At the r2SCAN+U level, NiGaB2O6 (No. 2) shows a calculated energy band gap of 0.5 eV.
At the HSE06 level, SnBaRb2Te4 (No. 121) shows a calculated energy band gap of 1.8 eV.
According to HSE06, GeSi3O8 (No. 65) has a calculated energy band gap of 6.2 eV.
At the r2SCAN+rVV10 level, MgGeS2 (No. 186) shows a calculated energy band gap of 1.6 eV.
According to HSE06, AlPdIrZr (No. 216) has a calculated energy band gap of 0.0 eV.
According to HSE06, Y2N (No. 164) has a calculated energy band gap of 0.0 eV.
At the HSE06 level, RbGeH2 (No. 5) shows a calculated energy band gap of 2.7 eV.
According to HSE06+D3, AuRe8Te8Se8Cl31 (P1) has a calculated energy band gap of 2.9 eV.